DFT results

r²SCAN + SOC run on ZnPtTeO6 (space group P-31c, No. 163), conduction electrons finished: Seebeck coefficient at room temperature and a carrier concentration of 1e+18 cm⁻³ = -374 uV/K, Seebeck coefficient at room temperature and a carrier concentration of 1e+19 cm⁻³ = -187 uV/K, Seebeck coefficient at room temperature and a carrier concentration of 1e+20 cm⁻³ = -57 uV/K, Seebeck coefficient at room temperature and a carrier concentration of 1e+21 cm⁻³ = -54 uV/K
PBEsol run on Ga6N5As (space group P31m, No. 157) finished: C13 = 78.49 GPa, C33 = 319.9 GPa, C44 = 73.42 GPa, polycrystalline Poisson's ratio ν (Hill average) = 0.264, Vickers hardness (empirical model) = 13.07 GPa, longitudinal sound velocity vl (polycrystalline) = 6.670 km/s
r2SCAN run on monoclinic NaSbS2 (space group C2/c, No. 15) finished: average electron effective mass = 0.44 mₑ
r2SCAN run on Ti3Mo3B4 (space group Amm2, No. 38) finished: Ti 3d PDOS at EF (states/eV/Ti atom) = 0.52, Mo 4d PDOS at EF (states/eV/Mo atom) = 0.40, B 2p PDOS at EF (states/eV/B atom) = 0.092
r2SCAN run on CeRuSi3 (space group I4mm, No. 107) finished: silicon 3p occupation number per atom = 2.6, occupied Si 3p band center relative to the Fermi level = -3.64 eV
r²SCAN+rVV10 run on CdV2O2F8 (space group P-1) finished: DOS effective mass m*_DOS (holes) = 14 mₑ, effective density of states in the valence band at room temperature = 1.3e+21 per cm³, energy offset between the first and second valence bands = 0.03 eV
r²SCAN+DMFT at 600 K with a fixed double counting run on orthorhombic FeB4 finished: DMFT magnetic-ion character of the band-edge states (lesser of the two edge values, 0 if there is no gap or a broad band defines it) = 0.00 %
r2SCAN run on Zr0.25Lu0.75Ge2 (space group Cmcm, No. 63), random substitutional alloy finished: formation energy from the elements = -0.6 eV per atom